tribarium diantimonide in P-3m1 by r2SCAN+rVV10 -> energy above hull 23 meV/atom, cohesive energy 3.73 eV/atom, density 4.95 g/cm³, formation energy with spin-orbit coupling -1.279 eV/atom; vs experiment: Ba3Sb2 (phase not stated): formation enthalpy = -733 kJ/mol
Sr4P2Se in Fd-3m by r2SCAN+rVV10 (remark: without LO-TO splitting) -> top optical phonon 280 cm-1